Computed values

When the (110) surface of Fe2CoIr [Fm-3m] is calculated with DFT-r2SCAN, the surface energy per unit area is 2.4 J m⁻².
We ran DFT-r2SCAN on a (001)-oriented surface of α-diniobium carbide [Pnma, orthorhombic] and found that its surface energy per unit area is 3.2 J m⁻².